{"compound": "ZrMoWO8", "space_group": "P3m1", "method": "r²SCAN+D3(BJ)", "remark": "doubtful: it relaxed to a cell whose proportions differ from the given one's by over 8%", "unit cell volume (11 atoms) [Å³]": 173.3, "volume per atom [Å³]": 15.76}
{"compound": "rhombohedral Rb4MgBr6", "space_group": "R-3c", "method": "r²SCAN+rVV10", "unit cell volume (hexagonal axes) [Å³]": 2305, "number of atoms in the cell": 66}
{"compound": "orthorhombic VCoNi", "space_group": "Imm2", "method": "r2SCAN meta-GGA", "cell volume V [Å³]": 66.52, "number of atoms in the cell": 6}
{"compound": "calcite (calcium carbonate)", "method": "BLYP", "conventional cell volume (hexagonal axes) [Å³]": 388.8, "number of atoms in the cell": 30, "volume per atom [Å³]": 12.96}
{"compound": "orthorhombic SrYPt2Zn", "space_group": "F222", "method": "r2SCAN meta-GGA", "volume of the conventional unit cell (20 atoms) [Å³]": 458.6}
{"compound": "cubic Y2CoZn", "space_group": "Fm-3m", "method": "r2SCAN meta-GGA", "unit cell volume (16 atoms) [Å³]": 325.0}
{"compound": "orthorhombic TlAu2InTe4", "space_group": "I222", "method": "r2SCAN meta-GGA", "unit cell volume (Z = 2) [Å³]": 537.9}
{"compound": "tetragonal TaVO5", "space_group": "I4mm", "method": "AM05", "unit-cell volume [Å³]": 238.8, "number of atoms in the cell": 14}
{"compound": "triclinic Sc15Sb17S48", "space_group": "P1", "method": "r2SCAN meta-GGA", "cell volume V (80 atoms) [Å³]": 1837, "volume per atom [Å³]": 22.96}
{"compound": "cubic Au2In", "space_group": "Fd-3m", "method": "r2SCAN meta-GGA", "unit cell volume [Å³]": 488.0, "number of atoms in the cell": 24, "volume per atom [Å³]": 20.33}
{"compound": "trigonal WMoN2", "space_group": "P3m1", "method": "DFT (PBE)", "cell volume [Å³]": 142.3, "number of formula units Z": 3}
{"compound": "hexagonal Y2InP3", "space_group": "P-6m2", "method": "DFT (PBEsol)", "cell volume V (6 atoms) [Å³]": 132.0, "volume per atom [Å³]": 22.00}